Simulation summary

Crystal & Symmetry & Functional & Remark & Result \\
\hline
PdV3N & Pm-3m & DFT-PBEsol & - & volume of the conventional unit cell 58.87 Å³; number of formula units Z 1 \\
Cu2GeTe3 & Cc & r²SCAN+rVV10 & - & volume of the conventional unit cell 633.1 Å³; number of formula units Z 4 \\
TlPd6Sr2 & C2/m & DFT-r2SCAN & - & volume of the conventional unit cell 368.6 Å³; number of atoms in the cell 18 \\
TiMnCa2O6 & P21/c & DFT-r2SCAN & - & volume of the conventional unit cell 214.0 Å³; number of atoms in the cell 20 \\
Cu3Ca & R-3m & GAM & doubtful: it relaxed to a cell whose proportions differ from the given one's by over 8% & volume of the conventional unit cell (hexagonal axes) 225.6 Å³; number of formula units Z 3 \\
La2TlSbO7 & Imma & DFT-r2SCAN & - & volume of the conventional unit cell 642.4 Å³; number of formula units Z 4 \\
ScRu2P2 & I4/mmm & optB88-vdW & - & volume of the conventional unit cell (10 atoms) 150.9 Å³; volume per atom 15.09 Å³ \\
ScHfZr2N & Cmc21 & DFT-PBE & - & volume of the conventional unit cell 382.4 Å³; number of atoms in the cell 20; volume per atom 19.12 Å³ \\